First-principles data

| formula | space group | theory | density of states effective mass of holes calculated with the HSE06 hybrid functional [m0] |
|---|---|---|---|
| Cs3KSe4 | Immm | HSE06 with spin-orbit coupling where it matters, at 300 K | 3.95 |